When Bi12NiGa11O48 [Cmmm, No. 65] is calculated with HSE, the unit cell volume is 1673 Å³ and the number of atoms in the cell is 144.

When LaCu3Ni2 [Cmmm, No. 65] is calculated with LDA, the unit cell volume (Z = 2) is 169.3 Å³.

When alpha-KNO3 [Pnma] is calculated with r2SCAN+D4, the unit cell volume is 305.0 Å³, the number of atoms in the cell is 20 and the volume per atom is 15.25 Å³.

When InGaY2N4 [R3m, No. 160] is calculated with PET-OMAD-S+D3(BJ) (machine-learned potential), the unit cell volume (hexagonal axes) is 367.4 Å³ and the number of formula units Z is 3.

We ran r2SCAN+rVV10 on LaRhBi3 [Pbcm] and found that its unit cell volume (Z = 4) is 542.2 Å³ and its volume per atom is 27.11 Å³.

We ran GGA-PBEsol on zinc metasilicate [Pnma, No. 62] and found that its unit cell volume (Z = 4) is 165.7 Å³.

We ran EAM (force field) on TiAl3 [Pmmm] (remark: doubtful: it relaxed to a cell whose proportions differ from the given one's by over 8%) and found that its unit cell volume (Z = 1) is 68.48 Å³.

We ran vdW-DF2 on YAu2 [I4/mmm, No. 139] and found that its unit cell volume (Z = 2) is 140.8 Å³.

When MnFeO3 [Cc, No. 9] is calculated with r2SCAN+U, the unit cell volume is 204.0 Å³ and the number of formula units Z is 4.

We ran r2SCAN+rVV10 on SbAsS3 [P21/c, No. 14] and found that its unit cell volume (Z = 4) is 497.4 Å³ and its volume per atom is 24.87 Å³.

When HgHfF6 [R-3] is calculated with AM05 (remark: doubtful: it relaxed to a cell whose proportions differ from the given one's by over 8%), the unit cell volume (hexagonal axes) is 361.2 Å³ and the number of atoms in the cell is 24.

We ran r²SCAN on Ca2(HF)2(AsF6)(HF2)2F [P4322] and found that its unit cell volume (80 atoms) is 893.6 Å³.

When Ta3C2 [Fddd, No. 70] is calculated with r²SCAN, the unit cell volume is 1027 Å³ and the number of formula units Z is 16.

We ran MACE-MPA-0 (machine-learned potential) on Ba2ScMoO6 [Fm-3m, No. 225] and found that its unit cell volume is 571.4 Å³ and its number of formula units Z is 4.

We ran GGA-PBEsol on Sc5GeTe4 [I4/m, No. 87] and found that its unit cell volume is 473.0 Å³, its number of formula units Z is 2 and its volume per atom is 23.65 Å³.

When YMgSn [P-62m, No. 189] is calculated with r²SCAN, the unit cell volume (Z = 3) is 229.2 Å³ and the volume per atom is 25.47 Å³.

We ran r²SCAN on Hf12O23 [C2] and found that its unit cell volume is 793.8 Å³ and its number of formula units Z is 2.

When Ba2CuAgN [P4/mmm, No. 123] is calculated with SOGGA, the unit cell volume is 117.5 Å³ and the number of atoms in the cell is 5.

When In2SnI4 [Pbam, No. 55] is calculated with r2SCAN+rVV10, the unit cell volume is 572.7 Å³, the number of formula units Z is 2 and the volume per atom is 40.91 Å³.

We ran r²SCAN on Fe4AlSi [P3m1, No. 156] and found that its unit cell volume (Z = 1) is 69.84 Å³ and its volume per atom is 11.64 Å³.

When Nb2VO3 [P4mm] is calculated with r²SCAN, the unit cell volume is 213.1 Å³ and the number of formula units Z is 3.

When CsFePuCl6 [C2] is calculated with r2SCAN+U, the unit cell volume is 629.5 Å³ and the number of formula units Z is 2.

When La2Ni15Rh2 [R-3m, No. 166] is calculated with r²SCAN, the unit cell volume (hexagonal axes) is 748.4 Å³, the number of formula units Z is 3 and the volume per atom is 13.13 Å³.

When SmPtSi [I41md] is calculated with r²SCAN, the unit cell volume is 249.5 Å³ and the number of atoms in the cell is 12.